DFT results

| formula | symmetry | system | functional | remark | result | experiment |
|---|---|---|---|---|---|---|
| LaSc4Au5 | P4/mmm | - | r²SCAN | - | energy above hull 23 meV/atom; cohesive energy 4.56 eV/atom; states at Fermi level 0.60 per eV per atom; unenhanced Sommerfeld coefficient 14.0 mJ/(mol K²); density 10.51 g/cm³; formation energy with spin-orbit coupling -0.880 eV/atom | - |
| AgCoS2 | P63/mmc | - | r²SCAN | - | vibrational entropy (50 K) 16.4 J/(mol K); vibrational entropy (100 K) 38.0 J/(mol K); vibrational entropy (200 K) 79.2 J/(mol K); vibrational entropy (298 K) 111.6 J/(mol K); vibrational entropy (600 K) 176.4 J/(mol K); vibrational entropy (1000 K) 226.4 J/(mol K) | - |
| Sb | Cmce | - | r²SCAN+rVV10 | - | energy above hull 39 meV/atom; cohesive energy 2.76 eV/atom; states at Fermi level 0.09 per eV per atom; unenhanced Sommerfeld coefficient 0.20 mJ/(mol K²); density 6.33 g/cm³; formation energy with spin-orbit coupling 0.040 eV/atom | Sb (R-3m): Sommerfeld coefficient 0.11 mJ/(mol K²) (low-temperature heat capacity); Sb (amorphous, IV explosive): formation enthalpy 2.54 kcal/mol, or 0.11 eV/atom (298 K); Sb (hexagonal, R-3m): density 6.69 g/cm³ (293 K); Sb (rhombohedral, R-3m): cohesive energy 63 kcal/mol, or 2.73 eV per atom (atomization enthalpy at 298 K) |
| Ba2HfO4 | I4/mmm, No. 139 | - | a learned potential, harmonic, at constant volume, without any electrons' part, on a structure that the potential relaxed and DFT didn't | - | harmonic heat capacity at 298 K by a learned potential 149.1 J/(mol K) | - |
| Ag5O6Pb2 | P-31m, No. 162 | - | r²SCAN | - | energy above hull 0.0 meV/atom; cohesive energy 3.42 eV/atom; states at Fermi level 0.10 per eV per atom; unenhanced Sommerfeld coefficient 2.9 mJ/(mol K²); density 8.80 g/cm³; formation energy with spin-orbit coupling -0.529 eV/atom | Sommerfeld coefficient 3.42 mJ/(mol K²) (single crystal, specific heat) |
| Al2Au4Mg3 | C2/m, No. 12 | - | r²SCAN | - | energy above hull 47 meV/atom; cohesive energy 3.41 eV/atom; states at Fermi level 0.27 per eV per atom; unenhanced Sommerfeld coefficient 5.76 mJ/(mol K²); density 9.39 g/cm³; formation energy with spin-orbit coupling -0.541 eV/atom | - |
| IrMoP | Pnma, No. 62 | - | r²SCAN | - | energy above hull 47 meV/atom; cohesive energy 5.93 eV/atom; states at Fermi level 0.19 per eV per atom; unenhanced Sommerfeld coefficient 1.35 mJ/(mol K²); density 12.76 g/cm³; formation energy with spin-orbit coupling -0.532 eV/atom | - |
| Ag2HgS2SnTe2 | Fmm2, No. 42 | - | r²SCAN+rVV10 | - | energy above hull 80 meV/atom; cohesive energy 2.90 eV/atom; states at Fermi level 0.015 per eV per atom; unenhanced Sommerfeld coefficient 0.32 mJ/(mol K²); density 6.21 g/cm³; formation energy with spin-orbit coupling -0.186 eV/atom | - |
| AgCoScZn | Imm2, No. 44 | - | PBEsol+DMFT | - | electronic heat capacity coefficient γ 12.684 mJ/(mol K²) | - |
| CaLaZnGe | F-43m | - | r²SCAN | - | energy above hull 136 meV/atom; cohesive energy 3.39 eV/atom; states at Fermi level 0.73 per eV per atom; unenhanced Sommerfeld coefficient 6.84 mJ/(mol K²); density 5.24 g/cm³ | - |
| Cu3HfRhTi | P4mm, No. 99 | in the unit cell of HfTiRhAu3 | PBEsol+DMFT | - | electronic heat capacity coefficient γ 22.878 mJ/(mol K²) | - |
| Ca3SbP | Pmmn | - | r²SCAN+rVV10 | - | vibrational entropy (50 K) 20.5 J/(mol K); vibrational entropy (100 K) 61.5 J/(mol K); vibrational entropy (200 K) 128.5 J/(mol K); vibrational entropy (298 K) 174.0 J/(mol K); vibrational entropy (600 K) 258.5 J/(mol K); vibrational entropy (1000 K) 321.5 J/(mol K) | - |
| AgZn alloyed with Cu at 2 of 10 Ag positions and Bi at 2 of 10 Zn positions | - | - | r²SCAN | it fails the test of stability | volume change on forming from the elements -2.62 %; heat of formation 0.0467 eV/atom; energy above competing phases 0.0940 eV/atom | - |
| Ag2Ba3Ge4 | C2/m, No. 12 | - | r²SCAN | - | energy above hull 35 meV/atom; cohesive energy 3.59 eV/atom; states at Fermi level 0.55 per eV per atom; unenhanced Sommerfeld coefficient 11.61 mJ/(mol K²); density 5.93 g/cm³ | - |
| SrBe2N2 | I4/mcm | - | PBEsol | - | lowest optical phonon at the zone centre (negative if imaginary) 120.8 cm⁻¹; mean linear thermal expansion coefficient at 300 K 9.991 10⁻⁶/K; thermal expansion coefficient along the c axis at 300 K 27.15 10⁻⁶/K; mean Grüneisen parameter at 300 K 1.265; heat capacity at constant pressure at 300 K 79.85 J/(mol K); entropy at 298.15 K 76.20 J/(mol K) | - |
| B2C2Sr | I4/mcm, No. 140 | - | r²SCAN | doubtful: differences from other cells or methods may come from unequal k-meshes, smearings or other settings | mean linear thermal expansion coefficient at 300 K 6.092 10⁻⁶/K; mean Grüneisen parameter at 300 K 1.069; heat capacity at constant pressure at 300 K 70.20 J/(mol K); entropy at 298.15 K 64.05 J/(mol K) | - |
| Pt2Ni3 | I4/mmm | on the lattice of Pt2Ag3 | PBEsol+DMFT | - | electronic heat capacity coefficient γ 53.40 mJ/(mol K²) | - |
| O12Y4Zr3 | P-1, No. 2 | - | r²SCAN | - | isochoric heat capacity (50 K) 44 J/(mol K); isochoric heat capacity (100 K) 142 J/(mol K); isochoric heat capacity (200 K) 294 J/(mol K); isochoric heat capacity (298 K) 370 J/(mol K); isochoric heat capacity (600 K) 443 J/(mol K); isochoric heat capacity (1000 K) 462 J/(mol K) | - |
| Ag9In4 alloyed with Cu at 7 of 36 Ag positions and Pb at 3 of 16 In positions | - | - | r²SCAN | - | volume change on forming from the elements -5.98 %; heat of formation -0.00382 eV/atom; energy above competing phases 0.041 eV/atom | - |
| CGaTi3 | Cmcm, No. 63 | - | r²SCAN | - | energy above hull 0.0 meV/atom; cohesive energy 5.66 eV/atom; states at Fermi level 0.63 per eV per atom; unenhanced Sommerfeld coefficient 7.40 mJ/(mol K²); density 5.33 g/cm³ | - |
| CsH3Zn | P21/c, No. 14 | - | r²SCAN | - | isochoric heat capacity (50 K) 35.5 J/(mol K); isochoric heat capacity (100 K) 47.0 J/(mol K); isochoric heat capacity (200 K) 63.0 J/(mol K); isochoric heat capacity (298 K) 75.5 J/(mol K); isochoric heat capacity (600 K) 99.5 J/(mol K); isochoric heat capacity (1000 K) 113.0 J/(mol K) | - |
| In2Rh2Sn | P-3m1, No. 164 | - | PBEsol+DMFT | - | electronic heat capacity coefficient γ 5.180 mJ/(mol K²) | - |
| Cr5MnRh6 | Cmmm, No. 65 | - | r²SCAN | - | energy above hull 0.0 meV/atom; cohesive energy 4.64 eV/atom; states at Fermi level 0.97 per eV per atom; unenhanced Sommerfeld coefficient 27.5 mJ/(mol K²); density 9.48 g/cm³ | - |
| Cu7In3 alloyed with Zn at 6 of 28 Cu positions | - | - | r²SCAN | - | volume change on forming from the elements -9.09 %; heat of formation -0.0414 eV/atom; energy above competing phases 0.013 eV/atom | - |
| CoPt3 | P4/nmm, No. 129 | in the unit cell of CoMn3 | PBEsol+DMFT | - | electronic heat capacity coefficient γ 18.056 mJ/(mol K²) | - |
| InLa3Sb | Fmmm, No. 69 | - | r²SCAN+rVV10 | - | energy above hull 91 meV/atom; cohesive energy 4.46 eV/atom; states at Fermi level 0.54 per eV per atom; unenhanced Sommerfeld coefficient 6.40 mJ/(mol K²); density 6.79 g/cm³; formation energy with spin-orbit coupling -0.832 eV/atom | - |
| Fe2PtAu | P4/mmm | - | r²SCAN | - | energy above hull 69 meV/atom; cohesive energy 4.73 eV/atom; states at Fermi level 0.65 per eV per atom; unenhanced Sommerfeld coefficient 6.12 mJ/(mol K²); density 14.47 g/cm³; formation energy with spin-orbit coupling -0.128 eV/atom | - |
| NbSb2 | C2/m, No. 12 | - | r²SCAN | - | energy above hull 0.0 meV/atom; cohesive energy 4.16 eV/atom; states at Fermi level 0.12 per eV per atom; unenhanced Sommerfeld coefficient 0.84 mJ/(mol K²); density 8.13 g/cm³; formation energy with spin-orbit coupling -0.319 eV/atom | density 8.22 g/cm³ (monoclinic) |
| Au3GaY4 | Pmm2, No. 25 | - | r²SCAN | - | energy above hull 26 meV/atom; cohesive energy 4.58 eV/atom; states at Fermi level 0.69 per eV per atom; unenhanced Sommerfeld coefficient 12.96 mJ/(mol K²); density 8.86 g/cm³; formation energy with spin-orbit coupling -0.917 eV/atom | - |
| Co2RuSi2 | I4/mmm, No. 139 | -1% equibiaxial strain in (001) | PBEsol+DMFT | - | electronic heat capacity coefficient γ 20.535 mJ/(mol K²) | - |
| Nb2V9Zr | R-3m, No. 166 | - | r²SCAN | - | energy above hull 104 meV/atom; cohesive energy 4.98 eV/atom; states at Fermi level 1.16 per eV per atom; unenhanced Sommerfeld coefficient 32.8 mJ/(mol K²); density 6.65 g/cm³ | - |
| Ag9Pd3Sr | C2/m, No. 12 | - | r²SCAN | - | energy above hull 23 meV/atom; cohesive energy 3.23 eV/atom; states at Fermi level 0.30 per eV per atom; unenhanced Sommerfeld coefficient 9.2 mJ/(mol K²); density 9.47 g/cm³ | - |